- FeCr2S4 (Fd-3m): PBEsol (remark: not the ground state) total magnetic moment 8.3 μB per formula unit
- cubic MnAu2Ga (Fm-3m): r2SCAN (remark: another spin order may be lower) total magnetic moment 4.25 μB per formula unit
- cubic tricopper germanide (Cu3Ge) (Pm-3m): r2SCAN total magnetic moment 0.00 μB per formula unit
- triclinic calcium pyrovanadate (Ca2V2O7) (P-1): HSE06 total magnetic moment 0.00 μB per formula unit
- trigonal GaMo3N5 (P31m): r2SCAN (remark: the magnetic order is undecided) total magnetic moment 0.05 μB per formula unit
- rhombohedral Ba3Mn2RuO9 (R-3m): r2SCAN total magnetic moment 0.00 μB per formula unit
- Bi2BeB2O7 (P-421m): r2SCAN+rVV10 total magnetic moment 0.00 μB per formula unit
- trigonal LiCu(CN)2 (P3m1): r2SCAN total magnetic moment 0.00 μB per formula unit
- monoclinic MgMnTa2Se6 (P2_1/m): r2SCAN+rVV10 total magnetic moment 0.00 μB per formula unit
- rhombohedral LuY2Fe9 (R-3m): r2SCAN (remark: another spin order may be lower) total magnetic moment 19.62 μB per formula unit
- monoclinic LiSnTe2 (C2/c): r2SCAN+rVV10 total magnetic moment 0.00 μB per formula unit
- orthorhombic W2NiC2 (Pnma): r2SCAN total magnetic moment 0.00 μB per formula unit
- tetragonal In2AlSb3 (I-4m2): HSEsol total magnetic moment 0.00 μB per formula unit
- CrB-type PrNi: r2SCAN (remark: 4f moments left out) total magnetic moment 0.00 μB per formula unit
- orthorhombic Sr3MnTiO7 (Cmcm): r2SCAN total magnetic moment 0.00 μB per formula unit
- triclinic RbAu2Br7 (P1): r2SCAN+rVV10 total magnetic moment 0.00 μB per formula unit
- Cs3Sb7 (P21/m): r2SCAN total magnetic moment 0.00 μB per formula unit
- β-tridymite silicon(IV) oxide: HSE06 total magnetic moment 0.00 μB per formula unit
- orthorhombic Co4V2Si3Ge (Amm2): PBEsol (remark: doubtful: the cells may be in different spin or electronic states, so their differences needn't come from the stated change) total magnetic moment 0.08 μB per formula unit
- Ba2PdNiSb2 (P-6m2): HSE06 total magnetic moment 0.30 μB per formula unit
- tetragonal HoLa2O4Cl (P4/mmm): SCAN+rVV10 (remark: another spin order may be lower) total magnetic moment 4.0 μB per formula unit
- hexagonal SrLa2Cu6 (P6/mmm): r2SCAN total magnetic moment 0.00 μB per formula unit
- BiTh2O5I (P4/nmm): r2SCAN+rVV10 total magnetic moment 0.00 μB per formula unit
- orthorhombic Cr2GeTeO8 (Cmmm): r2SCAN+U total magnetic moment 0.00 μB per formula unit
- defect chalcopyrite cadmium indium telluride (I-4): PBE total magnetic moment 0.00 μB per formula unit
- rhombohedral LuPaO4 (R-3m): HSE06 total magnetic moment 0.00 μB per formula unit
- (SCl2)(POCl3) (P-1): r2SCAN+rVV10 total magnetic moment 0.00 μB per formula unit
- cubic GdAg4Zn (F-43m): r2SCAN total magnetic moment 0.00 μB per formula unit
- cubic NbRe2Al (Fm-3m): r2SCAN total magnetic moment 0.00 μB per formula unit
- tetragonal Fe2MnCo5Al4 (I4/mmm): BLYP (remark: another spin order may be lower) total magnetic moment 11.65 μB per formula unit
- tetragonal LiFeF4 (I4_1/amd): PBE (remark: not the ground state) total magnetic moment 5.00 μB per formula unit
- orthorhombic Ni2HfO4 (Pnma): r2SCAN+U total magnetic moment 0.00 μB per formula unit